Simulation summary

Within DFT (r2SCAN), MgScSe₂ (R3̄m) is found to have a field gradient's asymmetry (Se) of 0.00.

Rb₂MnCl₆ (Fm3̄m) was studied in r2SCAN+U+rVV10, where its field gradient's asymmetry (Cl) equals 0.00, its quadrupole coupling size (Cl) equals 38.3 MHz and its highest NQR line (Cl) equals 19.2 MHz.

Cu₃PS₄ (P4̄3m) was studied in DFT (r2SCAN), where its field gradient's asymmetry (S) equals 0.00, its quadrupole coupling size (S) equals 31.3 MHz and its highest NQR line (S) equals 15.7 MHz.

CaNiPt₃B (Cmmm) was studied in DFT (r2SCAN), where its field gradient's asymmetry (Ni) equals 0.94, its quadrupole coupling size (Ni) equals 8.93 MHz and its highest NQR line (Ni) equals 5.08 MHz.

Hf2Pt9Sb (P4/mmm) was studied in DFT (r2SCAN), where its field gradient's asymmetry (Hf) equals 0.00, its field gradient Vzz (Sb) equals 6.80 ×10²¹ V/m² and its field gradient's asymmetry (Sb) equals 0.00.

LiNb₂B₆ (P6/mmm) was studied in DFT (r2SCAN), where its field gradient's asymmetry (B) equals 0.34, its quadrupole coupling size (B) equals 0.614 MHz and its highest NQR line (B) equals 0.313 MHz.

Within DFT (r2SCAN), RuIr₂ (P3̄m1) is found to have a field gradient's asymmetry (Ru) of 0.00.

HfIr₂Au (P4/mmm) was studied in DFT (r2SCAN), where its field gradient's asymmetry (Hf) equals 0.00.